Q: What does r2SCAN+rVV10 give for a-SiC$_{0.282}$ (density 2.298 g/cm³) (remark: a learned potential made the glass)?
A: The Young modulus is 128.686 GPa, the bond length averaged over all bonds is 2.192 Å, the formation energy E$_{f}$ is 0.290 eV per atom and the pressure (p) is -5.377 GPa.

Task: estimate the r2SCAN+rVV10 result for a-Si:H (26 at.% H, density 1.964 g/cm³) (remark: a learned potential made the glass).
Answer: Young modulus 70.314 GPa, average number of nearest neighbors per atom 3.991, bond length averaged over all bonds 2.348 Å, formation energy E$_{f}$ 0.212 eV per atom and pressure (p) 0.727 GPa